First-principles data

crystal	space group	system	functional	r2SCAN+G0W0 band gap with SOC [eV]	CBM exchange splitting Δex (G₀W₀/r²SCAN + SOC) [eV]	spin-orbit-corrected offset of the lowest empty d level above EC in single-shot GW starting from r2SCAN [eV]
ZrVO4	P2/c	start: r²SCAN	spin-polarised G0W0 from r²SCAN (with PBEsol+U's spin-orbit coupling added)	1.86	0.00	0.00